r²SCAN gives KBaMn2Bi3 (I4/mmm) a mass density of 6.69 g/cm^3, a formation energy with respect to competing phases of 0 meV atom⁻¹, an atomization energy per atom of 2.86 eV/atom and a DOS(EF) of 0.07 per eV per atom. GGA-PBE predicts that BaZn(SeO3)2 (P-1) has a mass density of 3.37 g/cm^3 and an atomization energy per atom of 4.17 eV/atom. r²SCAN+rVV10 gives CsTlF3 (C2/m) a mass density of 6.17 g/cm^3, a formation energy with respect to competing phases of 0 meV atom⁻¹ and an atomization energy per atom of 3.64 eV/atom. r²SCAN+rVV10 gives Fr4SnPo2Se (C2/c) a mass density of 6.26 g/cm^3 and a formation energy with respect to competing phases of 51 meV atom⁻¹. r²SCAN gives LaYMg4Si4 (P4/mmm) (spin polarisation off) a mass density of 3.47 g/cm^3, an atomization energy per atom of 3.83 eV/atom and a DOS(EF) of 0.31 per eV per atom. GGA-PBEsol gives TaTiAl6 (Cmmm) a mass density of 5.201 g/cm^3, a mean nearest-neighbor separation of 2.696 Å, a unit-cell edge length a of 5.401 Å, a unit-cell parameter b of 8.549 Å, a c-axis length of 5.403 Å and an average distance d_avg from Ti to the 12 nearest atoms of 2.810 Å. r²SCAN predicts that Ni11Ga9 (P4/m) has a mass density of 8.96 g/cm^3, a formation energy with respect to competing phases of 48 meV atom⁻¹, an atomization energy per atom of 4.18 eV/atom and a DOS(EF) of 0.57 per eV per atom. r²SCAN+rVV10 predicts that WO2F2 (Cmcm) has a mass density of 6.78 g/cm^3, a formation energy with respect to competing phases of -19 meV atom⁻¹ and an atomization energy per atom of 5.81 eV/atom. r²SCAN predicts that ScIrGe (Pnma) has a mass density of 10.30 g/cm^3, a formation energy with respect to competing phases of -68 meV atom⁻¹, an atomization energy per atom of 6.05 eV/atom and a DOS(EF) of 0.24 per eV per atom. r²SCAN+U predicts that Ba3Sr2Fe3O10(O2) (P4/mmm) has a mass density of 5.83 g/cm^3, a formation energy with respect to competing phases of 31 meV atom⁻¹ and a DOS(EF) of 0.08 per eV per atom. r²SCAN+rVV10 predicts that PbThF6 (C2) has a mass density of 8.34 g/cm^3, a formation energy with respect to competing phases of -37 meV atom⁻¹ and an atomization energy per atom of 5.65 eV/atom. GGA-PBE predicts that ScFe2Co (R-3m) has a mass density of 6.52 g/cm^3, a formation energy with respect to competing phases of 41 meV atom⁻¹, an atomization energy per atom of 4.95 eV/atom and a DOS(EF) of 0.92 per eV per atom. r²SCAN predicts that Ti3Nb6Se (Cmcm) has a mass density of 7.40 g/cm^3, a formation energy with respect to competing phases of 43 meV atom⁻¹, an atomization energy per atom of 5.75 eV/atom and a DOS(EF) of 1.11 per eV per atom. r²SCAN+rVV10 gives TiSeBr (P2_1/m) a mass density of 4.85 g/cm^3, a formation energy with respect to competing phases of 28 meV atom⁻¹, an atomization energy per atom of 4.42 eV/atom and a DOS(EF) of 0.25 per eV per atom. r²SCAN gives NaScTi2O6 (P21/m) a mass density of 4.16 g/cm^3, a formation energy with respect to competing phases of 24 meV atom⁻¹ and an atomization energy per atom of 6.41 eV/atom. r²SCAN gives GdCr3(BO3)4 (R32) a mass density of 4.67 g/cm^3, a formation energy with respect to competing phases of 7 meV atom⁻¹ and an atomization energy per atom of 6.38 eV/atom.